CdSiO₃ (cadmium metasilicate) in P2₁/c was studied in BEEF-vdW, where its unit cell volume equals 800.4 Å³ and its number of formula units Z equals 12.
LiNbPtHg in F4̄3m was studied in LC-ωPBE, where its volume of the unit cell (Z = 4) equals 246.0 Å³ and its volume per atom equals 15.38 Å³.